First-principles data

r2SCAN meta-GGA run on Ge2 Rh2 Tb1 (I4/mmm) finished: unit-cell volume = 174.8 Å³, number of formula units Z = 2
r2SCAN+U run on Cs2 F6 Ni1 Sn1 (Fm-3m) finished: unit-cell volume = 700.0 Å³, number of formula units Z = 4
DFT (PBEsol) run on LiAu5 (P2/m) finished: cell volume = 99.29 Å³, number of atoms in the cell = 6
DFT (PBEsol) run on SrSi2-type barium silicide finished: unit-cell volume (Z = 4) = 295.6 Å³
r2SCAN meta-GGA run on Ba3Zn3(TeO6)(PO4)2 (P321) finished: cell volume V = 330.1 Å³, number of atoms in the cell = 23, volume per atom = 14.35 Å³
r2SCAN meta-GGA run on hexagonal cadmium monosulfide finished: volume of the conventional unit cell (4 atoms) = 101.6 Å³
r2SCAN+rVV10 run on In1 Te4 Tl5 (P4/nbm) finished: unit cell volume (20 atoms) = 785.0 Å³
SevenNet-0 (machine-learned potential) run on Au2 Ga1 O4 Sc1 (P-3m1) finished: unit cell volume = 107.3 Å³, number of formula units Z = 1
PET-OMat-S (machine-learned potential) run on Ag2 Cu1 Ru1 (P3m1) finished: conventional cell volume = 60.97 Å³, number of formula units Z = 1, volume per atom = 15.24 Å³
r2SCAN+rVV10 run on Mg2 Se1 Sn2 Te3 (P3m1) finished: unit-cell volume = 293.3 Å³, number of atoms in the cell = 8
r2SCAN meta-GGA run on Ge1 Rh2 Si1 Zn4 (P-6m2) finished: unit-cell volume = 118.4 Å³, number of atoms in the cell = 8
DFT (PBE) run on lanthanum sulfochloride (LaSCl) (Pnma) finished: volume of the conventional unit cell (12 atoms) = 303.1 Å³
MACE-MPA-0 (machine-learned potential) run on SnSi2Ge2 (Cm) finished: cell volume = 480.7 Å³, number of formula units Z = 4
PET-OMat-S (machine-learned potential) run on Ag1 O6 V2 (P-1) finished: unit cell volume (9 atoms) = 131.0 Å³
r2SCAN meta-GGA run on TaVGe (P4/nmm) finished: unit-cell volume (6 atoms) = 91.10 Å³
r2SCAN meta-GGA run on Li2CaAl2Ge2 (R-3m) finished: unit cell volume (hexagonal axes) = 387.4 Å³, number of formula units Z = 3, volume per atom = 18.45 Å³
DFT (PBEsol) run on NbCoSn half-Heusler finished: unit-cell volume = 204.4 Å³, number of formula units Z = 4
r2SCAN+rVV10 run on tin(IV) oxide (SnO2) (P3221) finished: volume of the conventional unit cell (9 atoms) = 139.0 Å³
r2SCAN meta-GGA run on dipotassium dicarbonate (K2C2O5) (Pmc21) finished: volume of the conventional unit cell = 264.6 Å³, number of formula units Z = 2
r2SCAN+U run on Bi1 Fe1 O4 (Cmmm) finished: unit cell volume (Z = 2) = 145.1 Å³
DFT (PBEsol) run on YScTi4Co2 (Pm) finished: unit cell volume (8 atoms) = 136.8 Å³, volume per atom = 17.10 Å³
MACE-MPA-0 (machine-learned potential) run on CuTaO3 (R-3c) finished: unit cell volume (hexagonal axes, Z = 6) = 341.4 Å³
MACE-MPA-0 (machine-learned potential) run on Ag2 Cu7 (Immm) finished: unit cell volume = 242.3 Å³, number of atoms in the cell = 18
r2SCAN meta-GGA run on Ge1 Sn1 Sr2 Te4 (R-3m) finished: unit-cell volume (hexagonal axes) = 814.8 Å³, number of formula units Z = 3